DFT results

[DFT-r2SCAN] a-Co66B27Fe7 (remark: a learned potential made the glass; this method failed its lab check): vibrational thermal conductivity at 300 K = 0.89 W/(m K)
[DFT-r2SCAN] amorphous Fe83P12Co5 (remark: a learned potential made the glass; this method failed its lab check): vibrational thermal conductivity at 300 K = 0.89 W/(m K)